formula & space group & system & theory & energy to release solid Zn [eV per Zn atom] & first-step mass loss due to Zn release [%] \\
\hline
Zn2W3O8 & P63mc & species: Zn & a search for the first decomposition (r2SCANh), in part estimated by learned potentials & 0.55 & 16.1 \\